According to MACE-MPA-0 (machine-learned potential), TiMnAu6 (P4/mmm) has a cell volume V (8 atoms) of 141.3 Å³.